Calculated properties

Calculations on a vacancy on the selenium sublattice (V<sub>Se</sub>) in CsAs<sub>2</sub>Se<sub>3</sub> [Pnma] (crystallographic site 8d, x/a = 0.12, y/b = 0.51, z/c = 0.34) with hybrid DFT (HSE06) (remark: further charges may be stable) yield a (+2/+1) double donor level above the valence band of 0.68 eV, a (+2/+1) double donor level below the conduction band of 1.40 eV, a (+1/0) donor level above the valence band of 0.92 eV, a (+1/0) donor level below the conduction band of 1.16 eV, a (0/-2) transition level above the valence band of 1.77 eV and a (0/-2) transition level below the conduction band of 0.31 eV.
Calculations on N on S's site in Rb2Cu2TiS4 [P42/mcm] with r2SCAN with HSE06 band edges yield a (+1/0) donor level above the valence band of 0.36 eV, a (+1/0) donor level below the conduction band of 2.28 eV, a (0/-1) acceptor level above the valence band of 1.23 eV and a (0/-1) acceptor level below the conduction band of 1.41 eV.
With r2SCAN with HSE06 band edges, we obtain for a nitrogen substitutional on oxygen (N<sub>O</sub>) in Ag<sub>6</sub>W<sub>3</sub>O<sub>8</sub>(TeO<sub>3</sub>)<sub>4</sub> [C2/c] (8f site, fractional coordinates 0.23, 0.41, 0.45) a (0/-1) acceptor level above the valence band of 0.95 eV and a (0/-1) acceptor level below the conduction band of 2.93 eV.
With r2SCAN with HSE06 band edges, we obtain for a silicon substitutional on aluminum (Si<sub>Al</sub>) in β-AlF<sub>3</sub> (crystallographic site 8d, x/a = 0.25, y/b = 0.25, z/c = 0) a (+1/-1) transition level above the valence band of 8.60 eV and a (+1/-1) transition level below the conduction band of 1.65 eV.
With hybrid DFT (HSE06), we obtain for S vacancy in Zn4P6N12S [I-43m] (remark: further charges may be stable) a (+2/0) transition level above the valence band of 2.71 eV, a (+2/0) transition level below the conduction band of 3.11 eV, a (0/-2) transition level above the valence band of 4.33 eV and a (0/-2) transition level below the conduction band of 1.49 eV.
With DD-RSH-CAM, we obtain for a tungsten substitutional on niobium (W<sub>Nb</sub>) in InNbO<sub>4</sub> [C2/m] a (+1/0) donor level above the valence band of 4.59 eV and a (+1/0) donor level below the conduction band of 1.91 eV.
Calculations on a vacancy on the magnesium sublattice (V<sub>Mg</sub>) in ordered MgSe<sub>0.5</sub>S<sub>0.5</sub> [P3m1] (Wyckoff position 1a (0, 0, 0)) with r2SCAN with HSE06 band edges yield a (-1/-2) double acceptor level above the valence band of 2.15 eV and a (-1/-2) double acceptor level below the conduction band of 1.71 eV.
With r2SCAN with HSE06 band edges, we obtain for an aluminum substitutional on zinc (Al<sub>Zn</sub>) in Zn<sub>2</sub>Sn<sub>2</sub>AsP<sub>3</sub> [C2] a (+1/0) donor level above the valence band of 1.39 eV and a (+1/0) donor level below the conduction band of 0.01 eV.